compound & space group & functional & remark & result \\
\hline
MgMn(CO3)2 & R-3 & HSE06 hybrid DFT & - & high-frequency relative permittivity 2.83; refractive index 1.68; optical anisotropy Δn 0.193; below-gap reflectance 0.065; electronic polarizability volume 8.86 Å³ per formula unit \\
Ta$_{4}$NiAs & I422, #97 & r2SCAN meta-GGA & - & bulk modulus K 231 GPa \\
film of F$\bar{4}$3m AlAs (110) on F$\bar{4}$3m CuBr (110) & - & r²SCAN+rVV10 & - & ideal work of separation 1.05 J m-2; minimum atom–atom distance between film and substrate 2.29 Å; interface dipole (ID) 0.230 eV \\
a-(La$_{2}$O$_{3}$)$_{0.297}$(Nb$_{2}$O$_{5}$)$_{0.266}$(HfO$_{2}$)$_{0.438}$ & - & r²SCAN+rVV10 & a learned potential made the glass & gravimetric density 6.519 g/cm3; Young's modulus 93.625 GPa; average coordination number of the cations 6.520; average bond distance 2.246 Å; energy of formation ΔE$_{f}$ -3.472 eV atom⁻¹ \\